Q: What does SevenNet-0+D3(BJ) (machine-learned potential) give for BaTi2O5 (C2)?
A: The volume of the conventional unit cell is 617.1 Å³ and the number of atoms in the cell is 48.